Computed values

WRu₂Ni [P4/mmm] by r²SCAN+rVV10 => mean density of states in a window of roughly ±0.4 eV centred on E_F 0.630 states/eV per atom
YZrAl₂ [Pmmm] by r2SCAN meta-GGA => Y 4d projected DOS at the Fermi level (states/eV per Y atom) 0.72, Zr 4d projected DOS at the Fermi level (states/eV per Zr atom) 1.00, Al 3p projected DOS at the Fermi level (states/eV per Al atom) 0.24
BiAs₂S₄ [P1] by r²SCAN+rVV10 (remark: without LO-TO splitting) => highest-frequency Γ mode without LO–TO splitting 390 cm⁻¹
Cs5BiMo4O16 [C2/c], N on O's site, site 8f at 0.19 0.37 0.26 by r²SCAN with HSE06 band edges => E_ZPL (electron capture, initial charge 0) 3.09 eV, Franck–Condon relaxation energy on electron trapping by the 0 charge state 1.12 eV, average phonon energy for electron capture in charge state 0 53 meV, classical NMP barrier (e⁻ capture, initial charge state 0) 0.87 eV, PL band maximum ħω_max for radiative capture of a CBM electron in charge state 0 1.98 eV, photoluminescence linewidth at 300 K for recombination of a conduction-band electron with the defect in charge state 0 0.65 eV
K₃Bi₂(AsO₄)₃ [C2/c] by r2SCAN meta-GGA => effective hole mass along a direction tilted 18° from the normal to the b–c plane 2.6 m0, effective hole mass along a direction tilted 18° from the c axis 6.6 m0
Rb₃La₂ErSe₆ [C2/m] by r²SCAN+rVV10 (remark: 4f levels left out) => E_hull 9 meV/atom, theoretical density 5.04 g/cc
Au₃Cu₂In [P-6m2] by PET-OMat-S (machine-learned potential) => elastic stiffness c44 36.72 GPa, isotropic Poisson ratio (VRH) 0.418, v_L (polycrystal) 3.088 km s⁻¹, transverse wave speed c_T in a polycrystalline solid 1.159 km s⁻¹, θ_D from the mean sound velocity 152.2 K
Hf₂Pt₂GaBi [I-42d] by r2SCAN meta-GGA => shear modulus of elasticity 60.5 GPa, Young's modulus E 159 GPa, Poisson coefficient 0.31, theoretical density 13.5 g/cc, bulk modulus 142 GPa, universal elastic anisotropy index 0.18
SrReF₆ [R-3] by r2SCAN meta-GGA (remark: doubtful: it includes the strain energy of another functional's geometry) => formation energy per atom -3.06 eV/atom
Ag₂CdO₄ [I4₁/a], cobalt on the cadmium site (CoCd), host decomposition products as atomic reservoirs by r²SCAN with HSE06 band edges (remark: further charges may be stable) => defect formation energy ΔH_D,q (q = +1, E_F = E_V) 1.00 eV, defect formation energy ΔH_D,q (q = 0, E_F = E_V) 2.34 eV
manganese(II) fluoride (MnF₂) [I4/mmm] by TM => magnetic moment per atom 0.00 μB/atom
NbPt₃ [P2₁/m] by DFT (PBEsol) => formation energy per atom -0.69 eV/atom